AgGaP2S6 (Pbca) | r2SCAN+rVV10 | m_dh* 8.8 m_0 | effective valence band density of states (300 K) 6.6e+20 cm⁻³ | ΔE(VB1–VB2) 0.00 eV
Ti2I2BrCl (Pmn21) | r2SCAN+U+rVV10 | m_dh* 18 m_0 | effective valence band density of states (300 K) 1.9e+21 cm⁻³ | energy offset ΔE to the next same-spin valence band 0.00 eV
lithium tetraamidoaluminate (LiAl(NH2)4) (P21/c) | r2SCAN+rVV10 | m_dh* 9.9 m_0 | effective valence band density of states (300 K) 7.8e+20 cm⁻³ | ΔE(VB1–VB2) 0.00 eV
InIrF6 (C2/m) | r2SCAN+rVV10 | m_dh* 11 m_0 | effective valence band density of states (300 K) 9e+20 cm⁻³ | ΔE(VB1–VB2) 0.04 eV
α-lithium amidoborane (LiBNH5) | r2SCAN+rVV10 | m_dh* 7.7 m_0 | effective valence band density of states (300 K) 5.4e+20 cm⁻³ | ΔE(VB1–VB2) 0.00 eV
AuInS2 (Pccm) | r2SCAN+rVV10 | m_dh* 0.54 m_0 | effective valence band density of states (300 K) 1e+19 cm⁻³ | ΔE(VB1–VB2) 0.81 eV
NpS2Cl2 (C2/m) | r2SCAN+rVV10 | m_dh* 7.0 m_0 | effective valence band density of states (300 K) 4.7e+20 cm⁻³ | energy offset ΔE to the next same-spin valence band 0.01 eV
silver hydrosulfide (AgSH) (Aem2) | r2SCAN+rVV10 | m_dh* 0.60 m_0 | effective valence band density of states (300 K) 1.2e+19 cm⁻³ | ΔE(VB1–VB2) 2.07 eV
NaLuFeO3 (Cmcm) | r2SCAN+U | m_dh* 27 m_0 | effective valence band density of states (300 K) 3.5e+21 cm⁻³ | energy offset ΔE to the next same-spin valence band 0.00 eV
Sb3O4F (Cc) | DFT (r2SCAN) | m_dh* 7.7 m_0 | effective valence band density of states (300 K) 5.4e+20 cm⁻³ | ΔE(VB1–VB2) 0.45 eV
γ-iron oxyhydroxide (Cmc21) | r2SCAN+U+rVV10 | m_dh* 5.0 m_0 | effective valence band density of states (300 K) 2.8e+20 cm⁻³ | energy offset ΔE to the next same-spin valence band 0.01 eV
VOBrCl (C2) | r2SCAN+U+rVV10 | m_dh* 7.4 m_0 | effective valence band density of states (300 K) 5e+20 cm⁻³ | energy offset ΔE to the next same-spin valence band 0.00 eV
AgNbCl6 (C2/m) | r2SCAN+rVV10 | m_dh* 3.2 m_0 | effective valence band density of states (300 K) 1.4e+20 cm⁻³ | ΔE(VB1–VB2) 0.48 eV
CaSb2F12 (C2) | r2SCAN+rVV10 | m_dh* 17 m_0 | effective valence band density of states (300 K) 1.8e+21 cm⁻³ | ΔE(VB1–VB2) 0.00 eV
BiGaTe (Cm) | r2SCAN+rVV10 | m_dh* 1.3 m_0 | effective valence band density of states (300 K) 3.6e+19 cm⁻³ | ΔE(VB1–VB2) 0.04 eV
C10H10AgBF4N4S (P21212) | r2SCAN+rVV10 | m_dh* 12 m_0 | effective valence band density of states (300 K) 1.1e+21 cm⁻³ | ΔE(VB1–VB2) 0.00 eV
AgS2Cl (C2/m) | r2SCAN+rVV10 | m_dh* 0.64 m_0 | effective valence band density of states (300 K) 1.3e+19 cm⁻³ | ΔE(VB1–VB2) 0.26 eV